Computed values

Within rev-vdW-DF2, WSnTe4 (P-6m2, hexagonal) is found to have a volume of 28.1 Å³ per atom.
Within rSCAN, half-Heusler ScNiSb is found to have a volume of 18.7 Å³ per atom.
Mg5B14 (P6/mmm, hexagonal) was studied in PBE, where its volume equals 8.9 Å³ per atom.
ordered Sr0.5Ca1.5Pb (Pn-3m, cubic) was studied in r2SCAN, where its volume equals 38.3 Å³ per atom.
Sr2Cl3 (P42/mcm, tetragonal) (without spin polarization) was studied in r2SCAN, where its volume equals 33.4 Å³ per atom.
NaPdTl2 (P4/mmm, tetragonal) was studied in r2SCAN, where its volume equals 23.0 Å³ per atom.
BeHgS2 (P-4m2, tetragonal) was studied in LDA, where its volume equals 18.6 Å³ per atom.
Within r2SCAN+rVV10, ordered Rb0.5Li0.5YSe2 (R-3m, rhombohedral) is found to have a volume of 26.4 Å³ per atom.
B2 TiAl (Pm-3m, cubic) was studied in PBE, where its volume equals 16.2 Å³ per atom.
Within optB88-vdW, Nb2ZrC3 (P-3m1, trigonal) is found to have a volume of 11.9 Å³ per atom.
Li5Ru6Rh4Si5 (I4/mmm, tetragonal) was studied in r2SCAN, where its volume equals 11.9 Å³ per atom.
K3SrMgSbO6 (C2) was studied in r2SCAN, where its volume equals 14.8 Å³ per atom.